Calculated properties

We ran SevenNet-l3i5 (machine-learned potential) on Na₂TaNbSe₃Te in Cm and found that its cell volume V is 707.9 Å³, its number of formula units Z is 4 and its volume per atom is 22.12 Å³.
We ran PET-OMAD-S (machine-learned potential) on SrTl₂P₂ in P6₃/mmc and found that its cell volume V is 271.7 Å³ and its number of formula units Z is 2.
When Ac₃ThRh₄ in Pmm2 is calculated with DFT-r2SCAN, the cell volume V is 201.1 Å³ and the number of formula units Z is 1.
We ran PET-OMat-S (machine-learned potential) on LaGd₂In₃ in P4/mmm (remark: doubtful: it relaxed to a cell whose proportions differ from the given one's by over 8%) and found that its cell volume V is 171.6 Å³ and its number of formula units Z is 1.